Formula  Space group  Method  Remark  Magnetic moment [μB per formula unit]
CoCu2SiSe4  I-42m  BEEF-vdW  not the ground state  2.99
Ra<sub>2</sub>SnCl<sub>6</sub>  P31m  r2SCAN+rVV10  -  0.00